First-principles data

Pt3Ni4Si [P4/mmm] (at 9 GPa) was studied in DFT (r2SCAN), where its volume equals 12.0 Å³/atom. Y3AgAl3Sn2 [P-62m] was studied in DFT (r2SCAN), where its occupation n_5s per Sn atom equals 1.2, its normalized first moment of the occupied Sn 5s projected density of states about E_F equals -8.11 eV, its occupation n_5p per Sn atom equals 3.0 and its normalized first moment of the occupied Sn 5p projected density of states about E_F equals -2.93 eV. Li15Mg9Pd11AgSn12 [P3m1] (wavelength: 633, thickness: 10) was studied in r2SCAN+rVV10, from the optical spectrum, where its free-carrier plasma frequency ω_p equals 5.87 eV. Within DFT (r2SCAN), Pt6Zn5Al [Immm] is found to have a density of states at the Fermi level with spin-orbit coupling of 0.18 per eV per atom and an E_coh (SOC) of 4.17 eV/atom.